SrGaSn [P6<sub>3</sub>/mmc] | r²SCAN | ω<sub>p</sub> (E ∥ a) 1.6 eV | Drude plasma energy ħω_p in the c direction 2.4 eV
PdSb2 [Pa-3] | PBEsol + SOC | Drude plasma energy 2.8 eV | root mean square electron velocity on the Fermi surface 0.48 ×10⁶ m/s | Allen–Dynes logarithmically averaged phonon energy 11 meV | ħω̄_2 14 meV | Eliashberg function moment 2∫ω α²F(ω) dω 60 meV² | median phonon energy weighted by α²F(ω)/ω 12 meV